Crystal & Space group & Case & Functional & Surface formation energy [J m⁻²] \\
\hline
tetragonal Ta$_{2}$Au(1 0 0) surface & P4$_{2}$/mnm & terminated by Au over 2 Ta & r2SCAN & 2.45 \\
monoclinic Nb$_{3}$WMo$_{2}$(0 1 0) surface & Cm & 8.0 Å film & r2SCAN & 3.27 \\